First-principles data

| Compound | Space group | Case | measured | Method | Remark | Result |
|---|---|---|---|---|---|---|
| Al3Sc(111)/lithium niobate-type LiNbO3(11−20) | - | - | - | r²SCAN+rVV10 | this method failed its lab check | work of separation (WoS) 1.51 J/m^2; work of adhesion (capped at twice the metal surface energy) 1.51 J/m^2; Young–Dupré contact angle 90 degrees |
| C10H6CrO5 | P-1 | - | - | r²SCAN+rVV10 | - | rigidity modulus 4.5 GPa; modulus of elasticity 12.0 GPa; Poisson's ratio ν 0.34; ρ 1.84 g cm⁻³; incompressibility K 12.5 GPa; universal elastic anisotropy index 8.9 |
| Ti5Ga2As2 | Cmce | - | - | r2SCAN meta-GGA | - | plasma energy 2.04 eV; √⟨v_F²⟩ 2.11 ×10⁵ m/s; product of electrical resistivity ρ and carrier mean free path λ 26.5 ×10⁻¹⁶ Ω m²; smallest principal plasma frequency 1.68 eV; highest plasma frequency ωp in any direction 2.44 eV; resistivity–mean free path product along the best axis 19.3 ×10⁻¹⁶ Ω m² |
| monoclinic C3IN | #11 | - | - | PET-OMat-S+D3(BJ) (machine-learned potential) | - | atomic volume 21.0 Å^3/atom |
| Ba3Br2Cl4 | Amm2 | - | - | revPBE0 | doubtful: it includes the strain energy of another functional's geometry | mixing energy relative to BaBr2 and BaCl2 in the P-62m structure 27.65 meV per atom |
| hexagonal Sc2BeSi3 | #191 | - | - | r2SCAN meta-GGA | - | magnetic moment per atom 0.00 μ_B/atom |
| bcc lithium | - | - | Poisson's ratio = 0.359 (bcc), C11 = 13.5 GPa (bcc, 298 K), C12 = 11 GPa (single crystal, 300 K, adiabatic) | vdW-DF-cx | - | ν (polycrystalline) 0.362; elastic stiffness c11 13.7 GPa; elastic stiffness c12 12.6 GPa; elastic stiffness c13 12.6 GPa |
| rhombohedral Ca2SeAt2 | #166 | - | - | r²SCAN+rVV10 shifted to the HSE06 gap | - | energy at which direct absorption first reaches 1 per micrometre 3.73 eV; calculated excess of the optical onset over the energy gap 0.46 eV; energy at which direct absorption first reaches 10 per micrometre 4.00 eV; 589 nm absorption coefficient due to k-conserving transitions 0.00 per μm; ideal solar cell efficiency for a 0.5 μm thick absorber with direct absorption only 0.4 % |
| Ag2BaSnS4(010) [I222] covered by GeS2(001) [P21/c] | - | - | - | r²SCAN+rVV10 with HSE06 band edges | - | VBM of the film relative to the substrate -1.88 eV; CBM of the film relative to the substrate 0.26 eV |
| tetragonal Ti2Ni2PtCuAl2 | #115 | - | - | r2SCAN meta-GGA | - | Im ε_inter at ħω = 0.5 eV 85; Im ε_inter at ħω = 0.75 eV 36; Im ε_inter at ħω = 1 eV 23; Im ε_inter at ħω = 1.25 eV 19; Im ε_inter at ħω = 1.5 eV 17; Im ε_inter at ħω = 2 eV 13 |
| Ba3AlAs3 | Pnma | - | - | r²SCAN+rVV10 | - | electron effective mass 0.39 m_0 |
| tetragonal ZrNi4P2 | #136 | - | - | r2SCAN meta-GGA | - | atomic volume 12.0 Å^3/atom |
| GaAl2Sb3 | Cc | - | - | r²SCAN+rVV10 | - | ρ 4.67 g cm⁻³; ΔE vs. competing phases 3 meV per atom; atomization energy per atom 3.36 eV/atom |
| Ta2CoAs | P21/m | - | - | r2SCAN meta-GGA | - | Curie temperature 93 K; mean-field estimate of the ordering temperature 133 K; Weiss temperature θW 133 K; spin wave (SW) bandwidth WSW 182 meV |
| PbSb2O6 | P-31m | -1.5% biaxial strain in the (0001) plane | - | PBE0@PBE | - | calculated minimum vertical band gap 4.624 eV |
| orthorhombic bismuth triborate | #29 | Ge replacing B (Ge_B), 4a site at x = 0.0, y = 0.82, z = 0.08, growth conditions giving the lowest defect formation energy | - | r²SCAN with HSE06 band edges | - | formation energy at the VBM for charge state -1 7.12 eV |
| monoclinic SrAg2MnV2O8 | #15 | - | - | r²SCAN+U | - | average Bader charge of Ag 0.69 e; average Bader charge of Sr 1.68 e; average Bader charge of Mn 1.63 e; average Bader charge of V 2.25 e; average Bader charge of O -1.15 e |
| orthorhombic Nb3Mo | #71 | - | - | DFT (PBEsol) | - | minimum optical phonon frequency ω_min at the Γ point (imaginary modes negative) 169.7 cm-1 |
| ZrNb4Mn5 | P4/mmm | - | - | r2SCAN meta-GGA | - | formation energy 0.04 eV/atom |
| cubic K2LiAlF6 | #225 | p-type conduction | - | HSE06 with spin–orbit coupling | - | maximum power factor divided by relaxation time at 300 K 32 ×10¹⁰ W/(m K² s); maximum power factor divided by relaxation time at 600 K 41 ×10¹⁰ W/(m K² s); maximum power factor divided by relaxation time at 900 K 42 ×10¹⁰ W/(m K² s) |
| Mg5TeSe4 | I-4m2 | (101) surface | - | r²SCAN+rVV10 | - | surface energy per unit area 0.67 J/m^2 |
| tetragonal ordered Mg0.5Zn0.5Te | #122 | Mg vacancy (V_Mg) | - | r²SCAN+rVV10 with HSE06 band edges | further charges may be stable | emission FWHM at 300 K for electron capture in charge state -1 0.34 eV |
| LuScC | R3 | - | - | r2SCAN meta-GGA | - | ρ 6.86 g cm⁻³; ΔE vs. competing phases 48 meV per atom; atomization energy per atom 5.81 eV/atom; D(EF) 0.34 per eV per atom |
| monoclinic CrNbTe4 | #10 | - | - | r²SCAN+rVV10 | - | N_3d(EF) of Cr in states/(eV·Cr atom) 0.20; N_4d(EF) of Nb in states/(eV·Nb atom) 0.66; N_5s(EF) of Te in states/(eV·Te atom) 0.003; N_5p(EF) of Te in states/(eV·Te atom) 0.11 |